Calculated properties

r²SCAN run on clinopyroxene CaNiGe2O6 (1 1 0) surface finished: surface ionization energy = 6.55 eV
HSE06 run on rhombohedral Mg4SnGe (space group R-3m, no. 166) finished: electronic permittivity = 14.9, refractive index = 3.86, birefringence = 0.022, reflectance below the gap = 0.346, electronic polarisability = 27.8 Å³ per formula unit
r²SCAN+rVV10 run on orthorhombic Ba3SnP4 (space group Pnma, no. 62) finished: distance to the next valence band = 0.00 eV
r²SCAN+rVV10 run on monoclinic BaLaAs2S6 (space group P21/c, no. 14) finished: nearest neighbours (S–S) = 2.12 Å, nearest neighbours (As–S) = 2.23 Å, nearest neighbours (La–S) = 2.89 Å, nearest neighbours (Ba–S) = 3.15 Å
r²SCAN+rVV10 run on GaTe on BiTeI finished: binding energy = 10.98 meV/Å², spacing = 3.822 Å, interface dipole = -0.034 eV
r²SCAN run on trigonal Zr3NbAl2 (space group P-3m1, no. 164) finished: states at the Fermi level per eV per atom of its element (Zr 4d) = 0.88, states at the Fermi level per eV per atom of its element (Nb 4d) = 0.86, states at the Fermi level per eV per atom of its element (Al 3p) = 0.20
r²SCAN run on YGe/indium arsenide (001) contact finished: interface energy = -0.18 J/m²
r²SCAN+U+rVV10 run on trigonal KMnVCl6 (space group P312, no. 149) finished: mean Bader charge (K) = 0.88 e, mean Bader charge (Mn) = 1.46 e, mean Bader charge (V) = 1.80 e, mean Bader charge (Cl) = -0.69 e
r²SCAN run on cubic LaYPd4 (space group F-43m, no. 216) finished: energy of formation = -0.80 eV/atom
PBE0 run on alpha-quartz silicon(IV) oxide (space group P3221, no. 154), H-H pair (H_i–H_i) (remark: H_i–H_i(+2) is lower with its parts further apart) finished: binding energy (positive if they attract) (H_i(+1) + H_i(+1) → H_i–H_i(+2)) = -1.15 eV
r²SCAN run on Ca3NF3 (space group Pm-3m) finished: highest phonon frequency = 550 cm-1, highest longitudinal phonon frequency at gamma = 548 cm-1, mean phonon frequency = 254 cm-1, Debye temperature of the mean phonon frequency = 487 K, widest phonon gap = 0 cm-1, zero point energy = 47.2 meV/atom
r²SCAN with HSE06's shift run on amorphous Ge39Te37Se24 (remark: a learned potential made the glass; this method failed a lab check: Tauc gap, between like materials) finished: calculated Tauc gap = 0.670 eV
r²SCAN+U run on tetragonal Li2FeF4 (space group I4/m, no. 87) finished: largest atomic moment = 3.45 μB, magnetisation = 0.00 T, lead of parallel spins over the best other order = -1 meV per magnetic atom
r²SCAN+rVV10 run on SrCaZnSbAs (space group Cmc21), at 300 K finished: lattice thermal conductivity within one 100 nm grain (a) = 2.5 W/(m K), lattice thermal conductivity within one 100 nm grain (b) = 1.4 W/(m K), lattice thermal conductivity within one 100 nm grain (c) = 1.6 W/(m K)
r²SCAN run on ScP2O7 (space group P21) finished: bulk over shear modulus = 2.17, longitudinal sound speed = 6.08 km/s, transverse sound speed = 3.25 km/s, mean sound speed = 3.63 km/s, Debye temperature = 439 K, minimum lattice thermal conductivity = 1.2 W/(m K)
r²SCAN run on LaPdSn (space group Pnma) finished: bulk modulus = 81 GPa